Simulation summary

According to r²SCAN, V5Ge2Si (I4/mcm) (remark: metallic, and in good metals electrons carry most of the heat) has a bulk-to-shear modulus ratio of 1.28, a speed of longitudinal sound waves of 6.87 km s⁻¹, a v_t of 4.25 km s⁻¹, a Debye-averaged speed of sound of 4.69 km s⁻¹, a Debye temperature θ_D of 587 K and a minimum lattice contribution to the thermal conductivity of 1.5 W/(m K).
According to r²SCAN, Mg13Ag2 (P-1) (remark: metallic, and in good metals electrons carry most of the heat) has a bulk-to-shear modulus ratio of 2.50, a speed of longitudinal sound waves of 4.90 km s⁻¹, a v_t of 2.50 km s⁻¹, a Debye-averaged speed of sound of 2.80 km s⁻¹, a Debye temperature θ_D of 301 K and a minimum lattice contribution to the thermal conductivity of 0.72 W/(m K).
According to r²SCAN, Ba2Ca3Al5Si5 (P-6m2) (remark: metallic, and in good metals electrons carry most of the heat) has a bulk-to-shear modulus ratio of 1.34, a speed of longitudinal sound waves of 6.04 km s⁻¹, a v_t of 3.69 km s⁻¹, a Debye-averaged speed of sound of 4.08 km s⁻¹, a Debye temperature θ_D of 419 K and a minimum lattice contribution to the thermal conductivity of 0.89 W/(m K).
According to r²SCAN, NiPt (P-1) (remark: metallic, and in good metals electrons carry most of the heat) has a bulk-to-shear modulus ratio of 2.62, a speed of longitudinal sound waves of 4.56 km s⁻¹, a v_t of 2.30 km s⁻¹, a Debye-averaged speed of sound of 2.58 km s⁻¹, a Debye temperature θ_D of 324 K and a minimum lattice contribution to the thermal conductivity of 0.91 W/(m K).
At the r²SCAN+rVV10 level, Ba2Pd2SbAs (P-6m2) (remark: metallic, and in good metals electrons carry most of the heat) shows a bulk-to-shear modulus ratio of 2.52, a speed of longitudinal sound waves of 3.73 km s⁻¹, a v_t of 1.90 km s⁻¹, a Debye-averaged speed of sound of 2.13 km s⁻¹, a Debye temperature θ_D of 209 K and a minimum lattice contribution to the thermal conductivity of 0.46 W/(m K).
According to r²SCAN, Ag2HgO2 (P43212) has a bulk-to-shear modulus ratio of 3.80, a speed of longitudinal sound waves of 2.81 km s⁻¹, a v_t of 1.24 km s⁻¹, a Debye-averaged speed of sound of 1.40 km s⁻¹, a Debye temperature θ_D of 165 K and a minimum lattice contribution to the thermal conductivity of 0.46 W/(m K).
At the r²SCAN level, Pd9AuAl2 (P4/mmm) (remark: metallic, and in good metals electrons carry most of the heat) shows a bulk-to-shear modulus ratio of 4.06, a speed of longitudinal sound waves of 4.61 km s⁻¹, a v_t of 1.99 km s⁻¹, a Debye-averaged speed of sound of 2.24 km s⁻¹, a Debye temperature θ_D of 272 K and a minimum lattice contribution to the thermal conductivity of 0.79 W/(m K).
According to r²SCAN, Rh2CuGa (P4/mmm) (remark: metallic, and in good metals electrons carry most of the heat) has a bulk-to-shear modulus ratio of 2.86, a speed of longitudinal sound waves of 5.41 km s⁻¹, a v_t of 2.64 km s⁻¹, a Debye-averaged speed of sound of 2.97 km s⁻¹, a Debye temperature θ_D of 375 K and a minimum lattice contribution to the thermal conductivity of 1.1 W/(m K).
At the r²SCAN level, LaIrCuZn (R3m) (remark: metallic, and in good metals electrons carry most of the heat) shows a bulk-to-shear modulus ratio of 2.99, a speed of longitudinal sound waves of 3.71 km s⁻¹, a v_t of 1.78 km s⁻¹, a Debye-averaged speed of sound of 2.00 km s⁻¹, a Debye temperature θ_D of 220 K and a minimum lattice contribution to the thermal conductivity of 0.55 W/(m K).
At the r²SCAN level, La2Pd8B (Amm2) (remark: metallic, and in good metals electrons carry most of the heat) shows a bulk-to-shear modulus ratio of 3.59, a speed of longitudinal sound waves of 4.30 km s⁻¹, a v_t of 1.94 km s⁻¹, a Debye-averaged speed of sound of 2.19 km s⁻¹, a Debye temperature θ_D of 250 K and a minimum lattice contribution to the thermal conductivity of 0.67 W/(m K).
According to r²SCAN, Pd7Te (Fm-3m) (remark: metallic, and in good metals electrons carry most of the heat) has a bulk-to-shear modulus ratio of 6.38, a speed of longitudinal sound waves of 4.19 km s⁻¹, a v_t of 1.51 km s⁻¹, a Debye-averaged speed of sound of 1.71 km s⁻¹, a Debye temperature θ_D of 204 K and a minimum lattice contribution to the thermal conductivity of 0.64 W/(m K).
According to r²SCAN, Ta4Zn3 (P6/mmm) (remark: metallic, and in good metals electrons carry most of the heat) has a bulk-to-shear modulus ratio of 1.56, a speed of longitudinal sound waves of 5.04 km s⁻¹, a v_t of 2.96 km s⁻¹, a Debye-averaged speed of sound of 3.28 km s⁻¹, a Debye temperature θ_D of 389 K and a minimum lattice contribution to the thermal conductivity of 0.96 W/(m K).
At the r²SCAN level, YP3O9 (Cc) shows a bulk-to-shear modulus ratio of 1.29, a speed of longitudinal sound waves of 5.04 km s⁻¹, a v_t of 3.11 km s⁻¹, a Debye-averaged speed of sound of 3.43 km s⁻¹, a Debye temperature θ_D of 417 K and a minimum lattice contribution to the thermal conductivity of 1.0 W/(m K).
According to r²SCAN, PdPtCuIn (I-4m2) (remark: metallic, and in good metals electrons carry most of the heat) has a bulk-to-shear modulus ratio of 3.05, a speed of longitudinal sound waves of 4.36 km s⁻¹, a v_t of 2.08 km s⁻¹, a Debye-averaged speed of sound of 2.34 km s⁻¹, a Debye temperature θ_D of 281 K and a minimum lattice contribution to the thermal conductivity of 0.77 W/(m K).
According to r²SCAN, CuAlGe (F-43m) (remark: metallic, and in good metals electrons carry most of the heat) has a bulk-to-shear modulus ratio of 2.45, a speed of longitudinal sound waves of 5.25 km s⁻¹, a v_t of 2.70 km s⁻¹, a Debye-averaged speed of sound of 3.02 km s⁻¹, a Debye temperature θ_D of 359 K and a minimum lattice contribution to the thermal conductivity of 0.94 W/(m K).
According to r²SCAN, NiCuZn4 (C2/m) (remark: metallic, and in good metals electrons carry most of the heat) has a bulk-to-shear modulus ratio of 3.20, a speed of longitudinal sound waves of 4.65 km s⁻¹, a v_t of 2.19 km s⁻¹, a Debye-averaged speed of sound of 2.46 km s⁻¹, a Debye temperature θ_D of 315 K and a minimum lattice contribution to the thermal conductivity of 0.93 W/(m K).
At the r²SCAN+rVV10 level, La2AgGaSe5 (Cmc21) shows a bulk-to-shear modulus ratio of 2.25, a speed of longitudinal sound waves of 3.93 km s⁻¹, a v_t of 2.07 km s⁻¹, a Debye-averaged speed of sound of 2.32 km s⁻¹, a Debye temperature θ_D of 237 K and a minimum lattice contribution to the thermal conductivity of 0.53 W/(m K).
At the r²SCAN+rVV10 level, BaAu2SnSeS3 (P1) shows a bulk-to-shear modulus ratio of 2.97, a speed of longitudinal sound waves of 2.78 km s⁻¹, a v_t of 1.34 km s⁻¹, a Debye-averaged speed of sound of 1.51 km s⁻¹, a Debye temperature θ_D of 150 K and a minimum lattice contribution to the thermal conductivity of 0.34 W/(m K).
According to r²SCAN, Ho4NiB14 (P4/mnc) (remark: metallic, and in good metals electrons carry most of the heat) has a bulk-to-shear modulus ratio of 1.17, a speed of longitudinal sound waves of 7.43 km s⁻¹, a v_t of 4.70 km s⁻¹, a Debye-averaged speed of sound of 5.17 km s⁻¹, a Debye temperature θ_D of 711 K and a minimum lattice contribution to the thermal conductivity of 2.0 W/(m K).
At the r²SCAN level, MgTiPt2 (P4/mmm) (remark: metallic, and in good metals electrons carry most of the heat) shows a bulk-to-shear modulus ratio of 1.91, a speed of longitudinal sound waves of 4.70 km s⁻¹, a v_t of 2.61 km s⁻¹, a Debye-averaged speed of sound of 2.91 km s⁻¹, a Debye temperature θ_D of 348 K and a minimum lattice contribution to the thermal conductivity of 0.89 W/(m K).
According to r²SCAN+rVV10, RbDy2Cl7 (Pnma) has a bulk-to-shear modulus ratio of 2.64, a speed of longitudinal sound waves of 2.99 km s⁻¹, a v_t of 1.50 km s⁻¹, a Debye-averaged speed of sound of 1.68 km s⁻¹, a Debye temperature θ_D of 166 K and a minimum lattice contribution to the thermal conductivity of 0.37 W/(m K).
According to r²SCAN, Sc3Ni4Sn2Si2 (Immm) (remark: metallic, and in good metals electrons carry most of the heat) has a bulk-to-shear modulus ratio of 1.62, a speed of longitudinal sound waves of 6.02 km s⁻¹, a v_t of 3.50 km s⁻¹, a Debye-averaged speed of sound of 3.89 km s⁻¹, a Debye temperature θ_D of 460 K and a minimum lattice contribution to the thermal conductivity of 1.1 W/(m K).
At the r²SCAN level, Sr2RhPt3 (R-3m) (remark: metallic, and in good metals electrons carry most of the heat) shows a bulk-to-shear modulus ratio of 2.16, a speed of longitudinal sound waves of 4.16 km s⁻¹, a v_t of 2.23 km s⁻¹, a Debye-averaged speed of sound of 2.49 km s⁻¹, a Debye temperature θ_D of 274 K and a minimum lattice contribution to the thermal conductivity of 0.66 W/(m K).
At the r²SCAN level, colquiriite-type LiSrAlF6 shows a bulk-to-shear modulus ratio of 2.07, a speed of longitudinal sound waves of 5.62 km s⁻¹, a v_t of 3.05 km s⁻¹, a Debye-averaged speed of sound of 3.40 km s⁻¹, a Debye temperature θ_D of 435 K and a minimum lattice contribution to the thermal conductivity of 1.2 W/(m K).
At the r²SCAN level, Zn3Ga5 (R-3m) (remark: metallic, and in good metals electrons carry most of the heat) shows a bulk-to-shear modulus ratio of 2.68, a speed of longitudinal sound waves of 3.87 km s⁻¹, a v_t of 1.93 km s⁻¹, a Debye-averaged speed of sound of 2.17 km s⁻¹, a Debye temperature θ_D of 253 K and a minimum lattice contribution to the thermal conductivity of 0.66 W/(m K).
At the r²SCAN+rVV10 level, C10H12CuN2O8S2 (P21/c) shows a bulk-to-shear modulus ratio of 2.68, a speed of longitudinal sound waves of 4.23 km s⁻¹, a v_t of 2.11 km s⁻¹, a Debye-averaged speed of sound of 2.37 km s⁻¹, a Debye temperature θ_D of 331 K and a minimum lattice contribution to the thermal conductivity of 1.0 W/(m K).
At the r²SCAN+rVV10 level, C6H6CdCl2N4 (P21/c) shows a bulk-to-shear modulus ratio of 3.37, a speed of longitudinal sound waves of 3.39 km s⁻¹, a v_t of 1.56 km s⁻¹, a Debye-averaged speed of sound of 1.76 km s⁻¹, a Debye temperature θ_D of 230 K and a minimum lattice contribution to the thermal conductivity of 0.70 W/(m K).
According to r²SCAN, VPt6Zn (P4/mmm) (remark: metallic, and in good metals electrons carry most of the heat) has a bulk-to-shear modulus ratio of 2.52, a speed of longitudinal sound waves of 4.56 km s⁻¹, a v_t of 2.32 km s⁻¹, a Debye-averaged speed of sound of 2.60 km s⁻¹, a Debye temperature θ_D of 316 K and a minimum lattice contribution to the thermal conductivity of 0.85 W/(m K).
At the r²SCAN level, Mn2CuGe2 (Pmma) (remark: metallic, and in good metals electrons carry most of the heat) shows a bulk-to-shear modulus ratio of 1.57, a speed of longitudinal sound waves of 4.94 km s⁻¹, a v_t of 2.90 km s⁻¹, a Debye-averaged speed of sound of 3.21 km s⁻¹, a Debye temperature θ_D of 392 K and a minimum lattice contribution to the thermal conductivity of 1.0 W/(m K).
According to r²SCAN, Au2InGaO6 (C2/c) has a bulk-to-shear modulus ratio of 2.65, a speed of longitudinal sound waves of 5.06 km s⁻¹, a v_t of 2.53 km s⁻¹, a Debye-averaged speed of sound of 2.84 km s⁻¹, a Debye temperature θ_D of 370 K and a minimum lattice contribution to the thermal conductivity of 1.1 W/(m K).
According to r²SCAN+rVV10, Y2Te (C2/m) (remark: metallic, and in good metals electrons carry most of the heat) has a bulk-to-shear modulus ratio of 1.81, a speed of longitudinal sound waves of 4.16 km s⁻¹, a v_t of 2.34 km s⁻¹, a Debye-averaged speed of sound of 2.61 km s⁻¹, a Debye temperature θ_D of 252 K and a minimum lattice contribution to the thermal conductivity of 0.52 W/(m K).
According to r²SCAN, La2NiGeN (P21/m) (remark: metallic, and in good metals electrons carry most of the heat) has a bulk-to-shear modulus ratio of 2.47, a speed of longitudinal sound waves of 4.50 km s⁻¹, a v_t of 2.31 km s⁻¹, a Debye-averaged speed of sound of 2.58 km s⁻¹, a Debye temperature θ_D of 279 K and a minimum lattice contribution to the thermal conductivity of 0.67 W/(m K).